Within DFT (PBEsol), CeRhAg₂In₃ (P-4m2) is found to have a unit cell volume (Z = 1) of 153.3 Å³.
ZrGe₃Si₂N₈ (Pm) was studied in MACE-MPA-0 (machine-learned potential), where its conventional cell volume equals 178.6 Å³, its number of formula units Z equals 1 and its volume per atom equals 12.76 Å³.
MgLa₂TiO₆ (P4/mmm) was studied in DFT (PBE), where its cell volume (10 atoms) equals 122.4 Å³ and its volume per atom equals 12.24 Å³.
Within DFT (r2SCAN), CdBe₄S₃Te₂ (Imm2) is found to have a volume of the conventional unit cell (Z = 2) of 390.8 Å³.
LuGa(BO3)2 (R-3) was studied in DFT (PBE), where its volume of the unit cell (hexagonal axes, Z = 3) equals 305.7 Å³ and its volume per atom equals 10.19 Å³.
Within DFT (PBE), KNaMgTe2 (Ima2) is found to have a unit cell volume of 710.2 Å³, a number of atoms in the cell of 20 and a volume per atom of 35.51 Å³.
ordered Ta₀.₅Nb₀.₅N (Imm2) was studied in DFT (PBE), where its conventional cell volume (8 atoms) equals 87.50 Å³ and its volume per atom equals 10.94 Å³.
Cs₂CdGeO₄ (I-4) was studied in hybrid DFT (HSE06), where its cell volume V equals 317.2 Å³, its number of formula units Z equals 2 and its volume per atom equals 19.82 Å³.
AlTi₂N₃ (P6₃mc) was studied in DFT (r2SCAN), where its unit cell volume equals 237.1 Å³ and its number of atoms in the cell equals 24.
Within DFT (r2SCAN), triclinic WO₃ is found to have a unit cell volume (Z = 8) of 428.2 Å³.
Within PET-OMAD-S (machine-learned potential), Ge2SiN4 (Cc) is found to have a cell volume V (28 atoms) of 300.0 Å³.
Within PET-MAD-S 1.6 (machine-learned potential), In₄PSb₃ (Pmm2) is found to have a cell volume V of 259.2 Å³, a number of formula units Z of 1 and a volume per atom of 32.39 Å³.
Within DFT (r2SCAN), La2GeAs (Cmcm) is found to have a conventional cell volume of 461.0 Å³ and a number of atoms in the cell of 16.
Pu₂Cu₁₇ (R-3m) was studied in DFT (r2SCAN), where its conventional cell volume (hexagonal axes) equals 775.8 Å³ and its number of atoms in the cell equals 57.
Within vdW-DF-cx, Na₃AgBr₃I (Pm-3m) is found to have a unit-cell volume of 219.4 Å³ and a number of atoms in the cell of 8.
chalcopyrite ZnSnAs₂ was studied in DFT (r2SCAN), where its cell volume V (16 atoms) equals 404.7 Å³.
Within HSE06+D3, PbF3 (P2/c) is found to have a unit cell volume (16 atoms) of 223.4 Å³ and a volume per atom of 13.96 Å³.
rock-salt ZnO (Fm-3m) was studied in DFT (PBEsol), where its conventional cell volume equals 77.63 Å³ and its number of formula units Z equals 4.
Within PBE+D3(BJ), ZrSeTe (P-6m2) is found to have a cell volume of 160.1 Å³ and a number of formula units Z of 2.
Within r2SCAN+U, Ba₄Cu₃O₆(O₂) (R3m) is found to have a cell volume V (hexagonal axes) of 703.8 Å³, a number of atoms in the cell of 45 and a volume per atom of 15.64 Å³.
Within DFT (r2SCAN), Cs3RbK2Sb2 (P3m1) is found to have a volume of the conventional unit cell (8 atoms) of 400.3 Å³ and a volume per atom of 50.04 Å³.
Zn₂Al₂Se₅ (Cmc2₁) was studied in DFT (r2SCAN), where its cell volume (Z = 4) equals 877.3 Å³.
Within DFT (PBE), ordered Zr₀.₅Ti₀.₅N (P4/mmm) is found to have a unit cell volume of 44.01 Å³ and a number of atoms in the cell of 4.
Within MACE-MPA-0 (machine-learned potential), AlPO₄ (I-4) is found to have a unit-cell volume of 196.6 Å³, a number of formula units Z of 2 and a volume per atom of 16.38 Å³.